Calculated properties

Compound  Symmetry  Case  Method  Remark  Result
CrTa2SeS5  Cm  -  r2SCAN+rVV10  -  density of states at the Fermi level 0.39 per eV per atom
AgCuGa2Se4  I-4  gallium-on-copper antisite defect (Ga_Cu)  r2SCAN with HSE06 band edges  further charges may be stable  (+2/0) transition level above the valence band 1.06 eV; (+2/0) transition level below the conduction band 0.25 eV
W2CuGa2Al3  P-4m2  -  revTPSS  -  density 9.50 g/cm^3; DOS at EF 0.13 per eV per atom
CsAlThSe4  P21/m  -  r2SCAN+rVV10  -  calculated minimum direct energy gap 2.42 eV; calculated fundamental gap including spin–orbit effects 2.18 eV
CaYRhGa  Amm2  -  r²SCAN  -  λ at the reflectance dip 440 nm; reflectivity at the bottom of the spectral dip 49 %
Cu2IrO5  C2/c  -  r²SCAN  -  Cu RMS displacement per axis at 0 K 0.039 Å; Ir RMS displacement per axis at 0 K 0.026 Å; O RMS displacement per axis at 0 K 0.054 Å
CaZr(BO3)2  R-3  p-type conduction  HSE06+SOC  -  thermopower at 600 K for a doping level of 1e+18 cm⁻³ 796 uV/K; thermopower at 600 K for a doping level of 1e+19 cm⁻³ 598 uV/K; thermopower at 600 K for a doping level of 1e+20 cm⁻³ 400 uV/K; thermopower at 600 K for a doping level of 1e+21 cm⁻³ 207 uV/K
CsKFe2Cl8  C2/m  -  r2SCAN+U+rVV10  -  hull distance 36 meV/atom; density 2.47 g/cm^3
Lu5Co4Ge10  P4/mbm  -  r²SCAN  -  Co–Ge nearest-neighbor distance 2.29 Å; Lu–Ge nearest-neighbor distance 2.79 Å
K2UF6  P-62m  at 300 K  r2SCAN+U  -  frequency at 50% cumulative lattice thermal conductivity for 100 nm grains 62 cm-1; frequency at 90% cumulative lattice thermal conductivity for 100 nm grains 210 cm-1
Pd3CuAl2  P4/mmm  -  r²SCAN  -  interband ε2 at 3 eV 7.1; interband ε2 at 5 eV 4.9
Sc3TaCo4  P4/mmm  -  r²SCAN  -  modulus of rigidity 75.3 GPa; elastic modulus 188 GPa; transverse contraction ratio 0.25; density 7.50 g/cm^3; bulk modulus under hydrostatic loading 124 GPa; elastic anisotropy (universal index) 0.01